DFT results

Compound & Space group & Case & Functional & Remark & Result \\
\hline
Hf3Zr6N & Cmc21 & (010) surface, 8.4 Å film & DFT-LDA & - & N(E) within ~0.2 eV of E$_{F}$ 1.210 states/eV per atom \\
N$_{2}$ScZr & P4/mmm, No. 123 & - & HSE & - & N(E) within ~0.2 eV of E$_{F}$ 0.180 states/eV per atom; average electron speed at the Fermi level 10.44 10⁵ m/s \\
HfTi2Se6 & R-3 & - & GGA-PBEsol & - & N(E) within ~0.2 eV of E$_{F}$ 0.262 states/eV per atom \\
GeSiSn$_{2}$ & Pmm2, No. 25 & uniaxially strained by -1.5% along [010] & BLYP & - & N(E) within ~0.2 eV of E$_{F}$ 0.107 states/eV per atom; strain energy per atom 1.436 meV/atom; applied uniaxial stress (σ > 0 for tension) -1.072 GPa \\
Pt$_{5}$Rh$_{2}$ & C2/m, No. 12 & - & GGA-PBEsol & - & N(E) within ~0.2 eV of E$_{F}$ 1.810 states/eV per atom \\
CuRhScZr & F$\bar{4}$3m, No. 216 & biaxially strained by +1.5% in the (001) plane & HSE & - & N(E) within ~0.2 eV of E$_{F}$ 0.580 states/eV per atom; average electron speed at the Fermi level 4.821 10⁵ m/s; strain energy per atom 4.673 meV/atom; half-trace of the in-plane stress tensor (compression negative) 2.931 GPa \\
SrPtAuAl5 & Imm2 & - & GGA-PBEsol & - & N(E) within ~0.2 eV of E$_{F}$ 0.257 states/eV per atom; Voigt–Reuss–Hill shear modulus 51.52 GPa; aggregate Young's modulus Y (VRH) 129.6 GPa; ν (Hill average) 0.258; longitudinal acoustic velocity (polycrystalline average) 4.849 km s⁻¹; speed of sound (shear waves, polycrystal) 2.771 km s⁻¹ \\
AgSbSn$_{2}$ & P4/mmm, No. 123 & - & SCAN+rVV10 & - & N(E) within ~0.2 eV of E$_{F}$ 0.532 states/eV per atom; average electron speed at the Fermi level 9.141 10⁵ m/s \\
Ir$_{6}$RuZr & P4/mmm, No. 123 & - & r²SCAN & - & N(E) within ~0.2 eV of E$_{F}$ 0.769 states/eV per atom \\
Ta$_{3}$Ti$_{2}$W$_{3}$ & Immm, No. 71 & uniaxially strained by +1.6% along [001] & r²SCAN & - & N(E) within ~0.2 eV of E$_{F}$ 0.965 states/eV per atom; strain energy per atom 2.543 meV/atom; applied uniaxial stress (σ > 0 for tension) 3.082 GPa \\
RuPtAl2 & P4/mmm & - & HSE & - & N(E) within ~0.2 eV of E$_{F}$ 0.115 states/eV per atom; Voigt–Reuss–Hill shear modulus 129.8 GPa; aggregate Young's modulus Y (VRH) 326.6 GPa; ν (Hill average) 0.258; longitudinal acoustic velocity (polycrystalline average) 6.076 km s⁻¹; speed of sound (shear waves, polycrystal) 3.471 km s⁻¹ \\
cubic Laves phase Cr$_{2}$Ta & - & uniaxially strained by -1% along [111] & rev-vdW-DF2 & - & N(E) within ~0.2 eV of E$_{F}$ 1.030 states/eV per atom \\
HgPt$_{4}$ & R$\bar{3}$m, No. 166 & - & r²SCAN & - & N(E) within ~0.2 eV of E$_{F}$ 1.264 states/eV per atom \\
PdAgN$_2$ & #194 & - & HSE & - & N(E) within ~0.2 eV of E$_{F}$ 0.674 states/eV per atom; C$_{11}$ 151.1 GPa; C$_{12}$ 202.2 GPa; C$_{13}$ 117.9 GPa; C$_{33}$ 361.1 GPa; C$_{44}$ 30.18 GPa \\
BaPdSn$_{3}$ & I4mm, No. 107 & - & HSE & - & N(E) within ~0.2 eV of E$_{F}$ 0.295 states/eV per atom \\
LaNiSi & I4$_{1}$md, No. 109 & - & WC & - & N(E) within ~0.2 eV of E$_{F}$ 0.776 states/eV per atom \\
Ge$_{2}$NpPd$_{2}$ & I4/mmm, No. 139 & - & LDA+SOC & - & N(E) within ~0.2 eV of E$_{F}$ 1.734 states/eV per atom; largest single-site spin moment (m$_{max}$) 3.093 Bohr magnetons; largest magnitude of the atomic orbital moment μ$_{L}$ 3.535 Bohr magnetons \\
HfNW$_{2}$ & P4/nmm, No. 129 & - & r2SCAN-L & - & N(E) within ~0.2 eV of E$_{F}$ 0.468 states/eV per atom \\
NiRu$_{2}$ & P$\bar{3}$m1, No. 164 & biaxially strained by +2.4% in the (0001) plane & HSE & - & N(E) within ~0.2 eV of E$_{F}$ 0.974 states/eV per atom; average electron speed at the Fermi level 4.896 10⁵ m/s \\
CN$_{3}$Nb$_{2}$W$_{2}$ & Pmm2, No. 25 & - & HSE & - & N(E) within ~0.2 eV of E$_{F}$ 0.237 states/eV per atom \\
Co$_{8}$Cr & I4/mmm, No. 139 & - & GGA-PBEsol & doubtful & N(E) within ~0.2 eV of E$_{F}$ 1.262 states/eV per atom; spin polarization around the Fermi energy -54.63 %; largest single-site spin moment (m$_{max}$) 1.662 Bohr magnetons \\
AlHf$_{4}$In & P$\bar{6}$m2, No. 187 & - & GGA-PBEsol & - & N(E) within ~0.2 eV of E$_{F}$ 0.982 states/eV per atom; Voigt–Reuss–Hill shear modulus 55.81 GPa; aggregate Young's modulus Y (VRH) 144.6 GPa; C$_{11}$ 198.7 GPa; C$_{12}$ 112.2 GPa; C$_{13}$ 54.16 GPa \\
Pd$_{2}$Tl$_{3}$ & P$\bar{3}$m1, No. 164 & biaxially strained by -2.4% in the (10$\bar{1}$0) plane & r²SCAN & - & N(E) within ~0.2 eV of E$_{F}$ 0.279 states/eV per atom; strain energy per atom 8.423 meV/atom; half-trace of the in-plane stress tensor (compression negative) -2.500 GPa \\
Cu$_{6}$GaLa$_{2}$ & P$\bar{3}$m1, No. 164 & - & MS-PBEl & - & N(E) within ~0.2 eV of E$_{F}$ 0.498 states/eV per atom \\
Ge$_{2}$Mn$_{2}$U & I4/mmm, No. 139 & biaxially strained by +3.6% in the (001) plane & r²SCAN & - & N(E) within ~0.2 eV of E$_{F}$ 0.695 states/eV per atom; spin polarization around the Fermi energy -14.11 %; largest single-site spin moment (m$_{max}$) 3.815 Bohr magnetons \\
Ag$_{4}$AuBa$_{5}$ & P4/mmm, No. 123 & (110) surface, d$_{slab}$ = 8.5 Å & r2SCAN+rVV10 & - & N(E) within ~0.2 eV of E$_{F}$ 0.942 states/eV per atom \\
CNTaW & Pm, No. 6 & - & HSE & - & N(E) within ~0.2 eV of E$_{F}$ 0.042 states/eV per atom \\
N$_{2}$NbTa & P$\bar{3}$m1, No. 164 & - & AM05 & - & N(E) within ~0.2 eV of E$_{F}$ 0.266 states/eV per atom; average electron speed at the Fermi level 4.332 10⁵ m/s \\
CHfInTi$_{2}$ & P4/mmm, No. 123 & - & SCAN & - & N(E) within ~0.2 eV of E$_{F}$ 0.729 states/eV per atom \\
SnW$_{3}$ & Pm$\bar{3}$n, No. 223 & - & r²SCAN & - & N(E) within ~0.2 eV of E$_{F}$ 0.497 states/eV per atom; Voigt–Reuss–Hill shear modulus 119.4 GPa; aggregate Young's modulus Y (VRH) 310.9 GPa; C$_{11}$ 488.1 GPa; C$_{12}$ 147.6 GPa; C$_{44}$ 93.91 GPa \\
Pt$_{3}$Rh & Pm$\bar{3}$m, No. 221 & external pressure of 6 GPa & HSE12s+SOC & - & N(E) within ~0.2 eV of E$_{F}$ 1.220 states/eV per atom; average electron speed at the Fermi level 3.178 10⁵ m/s \\
Cd$_{2}$Pd$_{2}$Sc & C2/m, No. 12 & - & r²SCAN & - & N(E) within ~0.2 eV of E$_{F}$ 0.446 states/eV per atom \\